## YScO<sub>3</sub>(100)/Ir(100) junction
r²SCAN+rVV10 results
remark: this method missed its lab check
electronic permittivity of the film along the normal: 4.43

## Pmc21 AlGaN2(100) on P42/mnm MoO2(101)
r²SCAN+rVV10 results
remark: this method missed its lab check
electronic permittivity of the film along the normal: 4.75